First-principles data

We ran DFT-r2SCAN on Zr27O49 [P3m1] and found that its volume of the conventional unit cell is 882.8 Å³ and its number of formula units Z is 1.
When SrSnN [P4/nmm, tetragonal] is calculated with rVV10, the unit cell volume (6 atoms) is 130.8 Å³.